DFT results

| crystal | symmetry | system | functional | remark | result | measured |
|---|---|---|---|---|---|---|
| CaBi2 | Cmcm | - | Ziman's formula (on r2SCAN's electron-phonon coupling, with PBEsol's spin-orbit correction) | - | phonon-limited TCR at room temperature (r2SCAN, including any SOC correction) 0.338 % per K | - |
| thallium iron sulfide Tl$_{2}$Fe$_{3}$S$_{4}$ | Ibam | - | r²SCAN | - | energy above hull (E$_{hull}$) 0.0 meV atom⁻¹; atomisation energy per atom 3.88 eV per atom; mass per unit volume 6.02 g cm⁻³; formation energy per atom including spin-orbit coupling -0.512 eV per atom | density 6.15 g/cm³ (Cs2Mn3S4 type, X-ray density, X-ray diffraction) |
| ordered In$_{0.5}$Al$_{0.5}$F$_{2}$ | C2/c | - | r2SCAN shifted to the HSE06 gap | - | zero-frequency electronic refractive index 1.83; clamped-ion dielectric permittivity ε(∞) 3.33; real part of the complex refractive index at 589 nm 1.91; optical birefringence (λ → ∞) 0.229; birefringence Δn at 589 nm 0.323; Abbe's number 12 | - |
| calcium gold germanide CaAu$_{3}$Ge$_{2}$ | C2/m | - | r²SCAN | - | PDOS(E$_{F}$) of calcium 3d orbitals per eV per atom of Ca 0.26; PDOS(E$_{F}$) of gold 5d orbitals per eV per atom of Au 0.10; PDOS(E$_{F}$) of germanium 4s orbitals per eV per atom of Ge 0.061; PDOS(E$_{F}$) of germanium 4p orbitals per eV per atom of Ge 0.43 | - |
| lithium niobium oxide Li$_{7}$Nb$_{12}$O$_{24}$ | P$\bar{1}$ | - | r²SCAN | - | 4d-projected electron count per Nb site in the occupied bands 3.2; occupied Nb 4d band centre relative to E$_{F}$ -3.76 eV; 2p-projected electron count per O site in the occupied bands 4.9; occupied O 2p band centre relative to E$_{F}$ -4.92 eV | - |
| CuSO$_{4}$·H$_{2}$O | P$\bar{1}$ | - | r2SCAN+U+rVV10 | - | 2p-projected electron count per O site in the occupied bands 4.9; occupied O 2p band centre relative to the VBM -3.40 eV | - |
| beta-gallium oxide | - | carbon replacing oxygen complexed with germanium replacing gallium | HSE | C_O–Ge_Ga(+5) may not be converged; the host may rearrange around C_O–Ge_Ga(+5) | (+5/+1) charge transition level above the VBM 1.76 eV; (+5/+1) charge transition level below the CBM 2.42 eV | - |
| La-Al-Sn compound La$_{5}$Al$_{5}$Sn | P$\bar{6}$m2 | - | r²SCAN | - | G 32.5 GPa; elastic modulus (E) 82.1 GPa; Poisson's coefficient ν 0.26; mass per unit volume 5.41 g cm⁻³; bulk modulus 58.0 GPa; A^U 0.20 | - |